| crystal | space group | method | remark | result |
|---|---|---|---|---|
| BaP₂RhRu | I4̄m2 | SevenNet-l3i5 (machine-learned potential) | without LO-TO splitting | highest phonon wavenumber at q = 0 (without LO–TO splitting) 360 cm⁻¹ |
| Cr(O2)F4 | P-1 | r2SCAN+rVV10 shifted to the HSE06 gap | - | refractive index at 589 nm at 45° to the c axis 0.88; refractive index for 589 nm light polarised at an angle of 17° to the a-axis 1.63; index of refraction at 589 nm along a principal axis tilted 30° from b 1.90 |